DFT results

Calculations on AgBSe2 (C2/c) with r²SCAN+rVV10 yield an incompressibility K of 11.7 GPa.
With hybrid DFT (HSE06), we obtain for Li₄Pa₃S₈ (C2, #5) a computed bandgap energy of 1.96 eV.
With DFT (r2SCAN), we obtain for InRuScY (P4mm, #99) an electric field gradient Vzz at Ru of 4.24 ×10²¹ V/m², a quadrupole asymmetry parameter for ruthenium of 0.00, a modulus of the ruthenium nuclear quadrupole coupling e²Qq/h of 47.1 MHz, a Ru NQR frequency ν_NQR (highest line) of 14.1 MHz, an electric field gradient Vzz at In of -4.64 ×10²¹ V/m² and a quadrupole asymmetry parameter for indium of 0.00.
Calculations on As₂Ni₇Pt (I4/mmm, #139) with DFT (r2SCAN) yield a stiffness matrix element C11 of 223 GPa, a stiffness matrix element C12 of 168 GPa, a stiffness matrix element C13 of 166 GPa, a stiffness matrix element C33 of 227 GPa, a stiffness matrix element C44 of 82.2 GPa and a stiffness matrix element C66 of 85.5 GPa.
Calculations on Cs₂F₆LiNi (C2/m, #12) with r²SCAN+U yield a Ni local moment of 0.89 Bohr magnetons.
With DFT-PBEsol, we obtain for MoIr4Cu3Al4 (C2) (remark: without LO-TO splitting) a top zone-centre optical mode of 393 cm⁻¹.
With r²SCAN+rVV10 shifted to the HSE06 gap, we obtain for NH₄B₅O₆(OH)₄·2H₂O (Aea2, #41) a static refractive index n(0) of 1.46, an optical dielectric constant of 2.15, a real refractive index (589 nm) of 1.47, a birefringence in the long-wavelength limit of 0.046, a birefringence at a wavelength of 589 nm of 0.048 and an Abbe number (νd) of 87. Measurements on it find a refractive index of 1.49 (orthorhombic, at 589 nm, greatest principal value).
Calculations on In₂O₃(100) covered by NdSb(100) with r²SCAN+rVV10 yield a shortest nearest-neighbour distance across the interface of 2.26 Å.
Calculations on ZnHgAs2P2 (C2) (C2 order with 83% unlike pairs) with hybrid DFT (HSE06) (remark: doubtful) yield a computed bandgap energy of 0.52 eV.
With DFT (r2SCAN), we obtain for MgZrPd2Sb2 (I-42d) a maximum phonon wavenumber of 234 cm⁻¹, a highest zone-center longitudinal optical phonon frequency of 228 cm⁻¹, an average phonon frequency of 154 cm⁻¹, a Debye temp. (from avg. phonon frequency) of 295 K, a largest gap in the phonon spectrum of 10 cm⁻¹ and a phonon zero-point energy EZP of 28.6 meV atom⁻¹.
With r²SCAN shifted to the HSE06 gap, we obtain for AuCuS₃Se (P2₁/m, #11) a static refractive index n(0) of 3.38, an optical dielectric constant of 11.4, a real refractive index (589 nm) of 4.08, a birefringence in the long-wavelength limit of 0.678, a birefringence at a wavelength of 589 nm of 0.666 and a threshold energy for direct absorption of 1 per micrometer of 1.65 eV.
Calculations on As₄BGa₂In (R3m, #160) with optB88-vdW yield an average DOS within approximately ±0.2 eV of the Fermi level of 0.037 states/eV per atom.